First-principles data

formula & space group & functional & remark & result \\
\hline
amorphous Al42Mg24Hf22Y12 oxide & - & r²SCAN+rVV10 & a learned potential made the glass & electronic dielectric constant 3.37; static dielectric constant 14.1 \\
Ca$_{3}$Ga$_{3}$O$_{12}$Sn$_{2}$ & No. 230 & r2SCAN & metallic, and in good metals electrons carry most of the heat & bulk over shear modulus 2.55; longitudinal sound speed 6.24 km/s; transverse sound speed 3.17 km/s; mean sound speed 3.55 km/s; Debye temperature 456 K; minimum lattice thermal conductivity 1.3 W/(m K) \\
Y5Al3 & I4/mcm & r2SCAN & - & calculated band gap 0.00 eV \\
P4$_{2}$/m PdS (101)/F$\bar{4}$3m BP (110) heterointerface & - & r²SCAN+rVV10 with HSE06 band edges & - & valence offset (film less substrate) -0.10 eV; conduction offset (film less substrate) -1.17 eV \\